monoclinic LaSbO₄ [P2₁/c, No. 14]; DFT (r2SCAN); bulk modulus divided by modulus of rigidity: 1.84; longitudinal wave velocity: 4.86 km/s; transverse elastic wave velocity v_t: 2.73 km/s; Debye velocity: 3.03 km/s; θ_D: 368 K; minimum lattice thermal conductivity κ_min: 0.95 W/mK
tetragonal NbFe₄Al₃ [P4/mmm, No. 123]; DFT (r2SCAN) (remark: metallic, and in good metals electrons carry most of the heat); bulk modulus divided by modulus of rigidity: 1.96; longitudinal wave velocity: 5.94 km/s; transverse elastic wave velocity v_t: 3.28 km/s; Debye velocity: 3.65 km/s; θ_D: 463 K; minimum lattice thermal conductivity κ_min: 1.3 W/mK
Sr4MnRuO8 [Cmmm]; r2SCAN+U; bulk modulus divided by modulus of rigidity: 2.43; longitudinal wave velocity: 5.99 km/s; transverse elastic wave velocity v_t: 3.09 km/s; Debye velocity: 3.46 km/s; θ_D: 430 K; minimum lattice thermal conductivity κ_min: 1.2 W/mK
Sr2DyMoO6 [P21/c]; r2SCAN+U; bulk modulus divided by modulus of rigidity: 2.11; longitudinal wave velocity: 6.15 km/s; transverse elastic wave velocity v_t: 3.31 km/s; Debye velocity: 3.70 km/s; θ_D: 458 K; minimum lattice thermal conductivity κ_min: 1.2 W/mK
tetragonal Ca₃Mn₂O₇; r2SCAN+U; bulk modulus divided by modulus of rigidity: 1.62; longitudinal wave velocity: 8.53 km/s; transverse elastic wave velocity v_t: 4.97 km/s; Debye velocity: 5.51 km/s; θ_D: 737 K; minimum lattice thermal conductivity κ_min: 2.1 W/mK
Mg5Al2 [Ibam]; DFT (r2SCAN) (remark: metallic, and in good metals electrons carry most of the heat); bulk modulus divided by modulus of rigidity: 1.91; longitudinal wave velocity: 6.44 km/s; transverse elastic wave velocity v_t: 3.58 km/s; Debye velocity: 3.98 km/s; θ_D: 429 K; minimum lattice thermal conductivity κ_min: 0.99 W/mK
monoclinic Zn₃AsP [P2₁/m, No. 11]; DFT (r2SCAN); bulk modulus divided by modulus of rigidity: 1.81; longitudinal wave velocity: 3.64 km/s; transverse elastic wave velocity v_t: 2.05 km/s; Debye velocity: 2.28 km/s; θ_D: 253 K; minimum lattice thermal conductivity κ_min: 0.60 W/mK
monoclinic FeP₃O₁₁ [C2/c, No. 15]; r2SCAN+U; bulk modulus divided by modulus of rigidity: 0.81; longitudinal wave velocity: 3.98 km/s; transverse elastic wave velocity v_t: 2.72 km/s; Debye velocity: 2.96 km/s; θ_D: 372 K; minimum lattice thermal conductivity κ_min: 0.93 W/mK